## Si5GeC4 [Imm2, no. 44]
PET-MAD-S 1.6 (machine-learned potential) results
unit-cell volume (20 atoms): 237.8 Å³

## Ca6AsP2Br3 [C2/m, no. 12]
r²SCAN+rVV10 results
unit-cell volume (24 atoms): 649.0 Å³

## Cs2HgI4 [P21/m]
r²SCAN results
unit-cell volume (Z = 2): 706.3 Å³
volume per atom: 50.45 Å³

## InAl3AsSb3 [Cm, no. 8]
PBEsol results
unit-cell volume: 460.3 Å³
number of formula units Z: 2
volume per atom: 28.77 Å³

## V3PdCu [I4mm, no. 107]
r²SCAN results
unit-cell volume: 134.2 Å³
number of formula units Z: 2

## WSi2 [Fm-3m, no. 225]
PBE results
unit-cell volume: 204.2 Å³
number of atoms in the cell: 12

## Zn3Fe2In4Te12 [I-42m, no. 121]
r²SCAN+rVV10 results
unit-cell volume: 1341 Å³
number of formula units Z: 2

## Ca4SbBr5 [I41/amd, no. 141]
r²SCAN+rVV10 results
unit-cell volume: 1293 Å³
number of atoms in the cell: 40

## FeCoB [Ima2, no. 46]
PET-OMat-S (machine-learned potential) results
unit-cell volume: 106.5 Å³
number of atoms in the cell: 12
volume per atom: 8.873 Å³

## Ir7Ga3 [C2/m, no. 12]
MACE-MPA-0 (machine-learned potential) results
unit-cell volume (20 atoms): 291.8 Å³

## Ga3AlN4 [Pm]
PBE results
unit-cell volume: 91.81 Å³
number of atoms in the cell: 8

## La2Pd2Ag [Cmmm]
MACE-MPA-0 (machine-learned potential) results
unit-cell volume: 251.2 Å³
number of formula units Z: 2
volume per atom: 25.12 Å³